DFT results

At the rMS-RPBEl level, InCo$_{2}$Fe (space group P4/mmm, No. 123) (remark: another spin order may be lower) shows a net magnetic moment of 5.16 μB/formula unit.
At the r2SCAN level, Dy2Fe15Co2C (space group C2/m) (remark: 4f moments left out) shows a net magnetic moment of 41.65 μB/formula unit.
According to PBEsol, FePt2Co (space group Pmmm) (remark: another spin order may be lower) has a net magnetic moment of 5.48 μB/formula unit.
At the PBEsol level, Ir2Pt2Ni (space group C2/m) shows a net magnetic moment of 0.29 μB/formula unit.
At the r2SCAN level, WScB$_{4}$ (space group Pmmm, No. 47) shows a net magnetic moment of 0.00 μB/formula unit.
At the HSE06 level, BaZnBe$_{2}$B$_{2}$O$_{6}$F$_{2}$ (space group P$\bar{3}$, No. 147) shows a net magnetic moment of 0.00 μB/formula unit.
According to r2SCAN, Al$_{2}$Rh$_{3}$Fe (space group P4/mmm, No. 123) has a net magnetic moment of 4.38 μB/formula unit.
At the PBE level, Be$_{2}$LiRbCl$_{6}$ (space group P1, No. 1) shows a net magnetic moment of 0.00 μB/formula unit.
According to r²SCAN+rVV10, Pd$_{3}$Te$_{2}$ (space group R32, No. 155) has a net magnetic moment of 0.00 μB/formula unit.
According to r²SCAN+rVV10, Al$_{6}$NiCo (space group R3m, No. 160) (remark: another spin order may be lower) has a net magnetic moment of 2.01 μB/formula unit.
According to r2SCAN, InRhTi (space group P4/mmm, No. 123) has a net magnetic moment of 0.00 μB/formula unit.
According to WC, CrTa$_{2}$N$_{3}$ (space group Immm, No. 71) (remark: another spin order may be lower) has a net magnetic moment of 2.65 μB/formula unit.
According to PBEsol+SOC, Zn$_{3}$Pt$_{2}$Ce (space group P6/mmm, No. 191) has a net magnetic moment of 0.30 μB/formula unit.
At the r2SCAN level, antimony pentoxide (space group P$\bar{1}$, No. 2) shows a net magnetic moment of 0.00 μB/formula unit.
According to PBE+U, TlCr$_{2}$V$_{2}$O$_{10}$ (space group C2/m, No. 12) (remark: another spin order may be lower) has a net magnetic moment of 3.0 μB/formula unit.
At the r2SCAN level, Zn$_{2}$NiLi$_{6}$Si$_{3}$ (space group Cc, No. 9) shows a net magnetic moment of 0.00 μB/formula unit.